DFT results

compound, symmetry, theory, remark, result
ReW2O9, P-3m1, PBEsol, -, unit cell volume (Z = 1) 160.8 Å³; volume per atom 13.40 Å³
Pb2MgZnSe4, Pmmm, MACE-MPA-0 (machine-learned potential), -, unit cell volume 204.7 Å³; number of formula units Z 1; volume per atom 25.59 Å³
HgAl2S4, I-4, PBEsol, -, unit cell volume (14 atoms) 311.2 Å³; volume per atom 22.23 Å³
MnAg3, Pmm2, PBEsol, -, unit cell volume (4 atoms) 64.61 Å³
Co₂Pt₂Cu₃, I4mm, r2SCAN, -, unit cell volume (14 atoms) 176.5 Å³
4H-SiC, -, Tersoff (force field), -, unit cell volume (Z = 4) 82.84 Å³
MoVFeAl, P4mm, r2SCAN, doubtful, unit cell volume 55.82 Å³; number of atoms in the cell 4; volume per atom 13.96 Å³
YRh2Ge2, I4/mmm, PBE, -, unit cell volume (Z = 2) 177.5 Å³; volume per atom 17.75 Å³
Al₄As₂S₃, P6̄m2, PBE, -, unit cell volume (9 atoms) 181.2 Å³
MgAl₂Te₄, R3̄m, HSE06+D3, -, "unit cell volume (hexagonal axes, Z = 3) 614.2 Å³"
ScCrIr₂B₂, Cmmm, r2SCAN, -, unit cell volume 149.9 Å³; number of formula units Z 2; volume per atom 12.49 Å³
MoNi₂, I4/mmm, MACE-MPA-0 (machine-learned potential), -, unit cell volume 74.86 Å³; number of formula units Z 2; volume per atom 12.48 Å³
Mo₂Cu, P3̄m1, PBEsol, -, unit cell volume 172.8 Å³; number of atoms in the cell 12
Al₈P₇Sb, Cm, PBE+D3(BJ), -, unit cell volume 686.2 Å³; number of formula units Z 2
LaPaO₄, I4₁/amd, HSE06, -, unit cell volume 331.9 Å³; number of atoms in the cell 24; volume per atom 13.83 Å³
Zr₂Pt₂Se₅Te₃, P3m1, rev-vdW-DF2, -, unit cell volume 297.7 Å³; number of formula units Z 1